Calculated properties

crystal	symmetry	method	result
trigonal cobalt tin germanide (Co2Sn2Ge)	P-3m1, No. 164	optB88-vdW	unit cell volume (5 atoms) 84.17 Å³
β-CrRbCl3	C2/m, No. 12	r2SCAN+U	unit cell volume 541.4 Å³; number of atoms in the cell 20